DFT results

[PET-MAD-S 1.6 (machine-learned potential)] SnSiC2 (P3m1): cell volume V (12 atoms) = 158.1 Å³
[MACE-MPA-0 (machine-learned potential)] cesium orthoborate (Cs3BO3) (P6_3/m): volume of the unit cell = 424.8 Å³, number of atoms in the cell = 14
[r²SCAN] Ce2MgB6C3 (P6/mmm): cell volume V (12 atoms) = 130.8 Å³
[GGA-PBEsol] Nowotny–Juza lithium zinc arsenide: cell volume = 203.5 Å³, number of formula units Z = 4
[PET-OMat-S+D3(BJ) (machine-learned potential)] Ca2NbN3 (C2/c): unit cell volume = 366.7 Å³, number of atoms in the cell = 24
[GGA-PBEsol] InGaSbAs (P4/nmm): cell volume V = 181.6 Å³, number of formula units Z = 2, volume per atom = 22.70 Å³
[r²SCAN] In5P2As3 (R3m): unit cell volume (hexagonal axes) = 821.2 Å³, number of formula units Z = 3
[GGA-PBEsol] Zr2SbN2 (P-3m1): conventional cell volume = 82.70 Å³, number of formula units Z = 1